Simulation summary

We ran MACE-MPA-0 (machine-learned potential) on tetragonal N2TaV (P4/mmm) (remark: not the ground state) and found that its cell volume V is 39.12 Å³, its number of atoms in the cell is 4 and its volume per atom is 9.781 Å³. When orthorhombic LuZn2 (Imma) is calculated with r²SCAN, the unit-cell volume is 222.0 Å³ and the number of atoms in the cell is 12. When trigonal Al2Mg3Pd4 (P-3m1) is calculated with PET-MAD-S 1.6 (machine-learned potential), the volume of the unit cell (9 atoms) is 138.4 Å³. We ran MS1 on tetragonal MgNiPd2 (P4/mmm) and found that its cell volume is 55.08 Å³ and its number of formula units Z is 1. We ran PBEsol on orthorhombic BaIn4O7 (Pmmn) and found that its volume of the unit cell (24 atoms) is 379.4 Å³. We ran PBE+U on Sr2FeSb2O6 (I4/mmm) and found that its unit cell volume (Z = 2) is 331.5 Å³ and its volume per atom is 15.07 Å³. When tetragonal F2SeSr2 (I4/mmm) is calculated with r²SCAN, the unit-cell volume is 206.7 Å³, the number of atoms in the cell is 10 and the volume per atom is 20.67 Å³. We ran PBEsol on monoclinic Pb4SnTe5 (C2/m) and found that its unit cell volume is 659.4 Å³ and its number of atoms in the cell is 20. When cubic HHfN (F-43m) is calculated with LDA, the volume of the unit cell is 118.1 Å³, the number of atoms in the cell is 12 and the volume per atom is 9.840 Å³. We ran r²SCAN on Y4InGa3Se2 (Pm) and found that its volume of the unit cell is 232.7 Å³ and its number of atoms in the cell is 10. We ran PBEsol on HfTeH2 (R3m) and found that its volume of the unit cell (hexagonal axes) is 160.1 Å³ and its number of atoms in the cell is 12. When trigonal C5GeSi6 (P31m) is calculated with r²SCAN, the cell volume is 141.1 Å³ and the number of atoms in the cell is 12. We ran HSE06 on monoclinic AlIrO8Ta2 (P2) and found that its cell volume is 127.3 Å³, its number of atoms in the cell is 12 and its volume per atom is 10.61 Å³. We ran PBEsol on Sn2GeSi5 (Cmm2) and found that its cell volume (16 atoms) is 377.4 Å³ and its volume per atom is 23.59 Å³. When TiB3N4 (Pm) is calculated with r²SCAN, the conventional cell volume is 62.09 Å³ and the number of formula units Z is 1. When Al36IrB11N48 (P1) is calculated with r²SCAN, the unit-cell volume is 926.4 Å³ and the number of atoms in the cell is 96.